Computed values

When TlPb2SbS4 in Cm is calculated with r2SCAN, the electron mass in the lightest direction is 0.33 mₑ, the electron mass in the heaviest direction is 0.48 mₑ, the density-of-states mass of the electrons is 0.87 mₑ, the electrons' distance to the next band at their edge is 0.49 eV, the electrons' least distance to the next band, among the states near their edge is 0.22 eV and the hole mass in the lightest direction is 0.87 mₑ. We ran a calculation of effective masses (r2SCAN on HSE06+D3's structure, without spin-orbit coupling) on InBr in Cmcm, No. 63 and found that its electron mass in the lightest direction is 0.15 mₑ, its electron mass in the heaviest direction is 0.38 mₑ, its density-of-states mass of the electrons is 0.39 mₑ, its electrons' distance to the next band at their edge is 1.43 eV, its electrons' least distance to the next band, among the states near their edge is 1.25 eV and its mean hole mass is 0.28 mₑ. When AlGeSe in R-3m is calculated with r2SCAN, the electron mass in the lightest direction is 0.50 mₑ, the electron mass in the heaviest direction is 0.64 mₑ, the density-of-states mass of the electrons is 1.70 mₑ, the electrons' distance to the next band at their edge is 0.36 eV, the electrons' least distance to the next band, among the states near their edge is 0.24 eV and the hole mass in the lightest direction is 0.27 mₑ. We ran r2SCAN+rVV10 on CsYTe2 in P63/mmc and found that its electron mass in the lightest direction is 0.45 mₑ, its electron mass in the heaviest direction is 0.59 mₑ, its density-of-states mass of the electrons is 1.21 mₑ, its electrons' distance to the next band at their edge is 0.39 eV, its electrons' least distance to the next band, among the states near their edge is 0.19 eV and its hole mass in the lightest direction is 0.45 mₑ. When BiCdAsBr2 in P3m1, No. 156 is calculated with r2SCAN, the electron mass in the lightest direction is 0.10 mₑ, the electron mass in the heaviest direction is 0.14 mₑ, the density-of-states mass of the electrons is 0.11 mₑ, the electrons' distance to the next band at their edge is 1.46 eV, the electrons' least distance to the next band, among the states near their edge is 1.34 eV and the hole mass in the lightest direction is 0.67 mₑ. We ran r2SCAN+rVV10 on AsTe4I in P3m1, No. 156 and found that its electron mass in the lightest direction is 0.21 mₑ, its electron mass in the heaviest direction is 0.42 mₑ, its density-of-states mass of the electrons is 0.27 mₑ, its electrons' distance to the next band at their edge is 0.43 eV, its electrons' least distance to the next band, among the states near their edge is 0.35 eV and its hole mass in the lightest direction is 0.46 mₑ. When SmSI in R-3m, No. 166 is calculated with r2SCAN, the electron mass in the lightest direction is 1.01 mₑ, the electron mass in the heaviest direction is 8.43 mₑ, the density-of-states mass of the electrons is 3.88 mₑ, the electrons' distance to the next band at their edge is 0.76 eV, the electrons' least distance to the next band, among the states near their edge is 0.64 eV and the hole mass in the lightest direction is 0.57 mₑ. We ran r2SCAN on LiMg4BiSb2 in R-3m, No. 166 and found that its electron mass in the lightest direction is 0.23 mₑ, its electron mass in the heaviest direction is 0.44 mₑ, its density-of-states mass of the electrons is 1.03 mₑ, its electrons' distance to the next band at their edge is 0.21 eV, its electrons' least distance to the next band, among the states near their edge is 0.00 eV and its hole mass in the lightest direction is 0.14 mₑ.